Task: estimate the r²SCAN and r²SCAN+rVV10 result for zinc-blende GaSb (F-43m).
Answer: static dielectric constant 16
In experiments on it, the static permittivity is 15.7 (cubic).

Task: estimate the HSE06 result for the Ca-Ge pair (Ca_Zr–Ge_Zr) in monoclinic zirconia (P2_1/c).
Answer: transition level above valence band (-2/-4) 4.14 eV and transition level below conduction band (-2/-4) 1.06 eV

Q: What does r²SCAN give for Fe4Ge6Y (I-42m)?
A: The formation energy is -0.1 eV per atom.

Q: What does r²SCAN give for FeHfNi4 (F-43m)?
A: The permittivity at 633 nm (ε1) is -14 and the permittivity at 633 nm (ε2) is 24.

Q: What does r²SCAN give for FeHf6Pb2 (P-62m) (remark: the magnetic order is undecided)?
A: The magnetic moment is 0.0 μB per atom.

Q: What does r²SCAN give for DyCu(TeO3)2Cl (P21/c) (remark: 4f levels left out)?
A: The energy above hull is 0.0 meV/atom, the density is 5.61 g/cm³ and the net moment without 4f moments is 0.00 μB per formula unit.

Q: What does r²SCAN give for As2Ni6Sr (P4/mmm)?
A: The interband ε2 (3 eV) is 8.7 and the interband ε2 (5 eV) is 6.1.

Q: What does MS0 give for HfMo7 (P4/mmm)?
A: The density of states within about 0.2 eV of the Fermi level is 0.507 states/eV per atom.

Task: estimate the r²SCAN result for AuCs3Ge4 (Pmmn).
Answer: shear modulus 9 GPa and Young's modulus 24 GPa

Q: What does r²SCAN give for AuCaMg2 (Cmcm)?
A: The plasma energy is 4.7 eV, the root mean square Fermi speed is 0.66 ×10⁶ m/s, the coupling weighted logarithmic mean phonon energy is 14 meV, the coupling weighted root mean square phonon energy is 19 meV, the lambda times mean square phonon energy is 88 meV² and the phonon energy below which half of lambda lies is 17 meV.

Task: estimate the r²SCAN+rVV10 result for Ba6GeO2 (C2/m) (remark: elastically unstable).
Answer: elastic constant (C46) 0.0 GPa

Q: What does r²SCAN give for InMg5Y6 (Cmmm)?
A: The superconducting temperature at other mu star (0.10) is 0.28 K and the superconducting temperature at other mu star (0.16) is 0.00 K.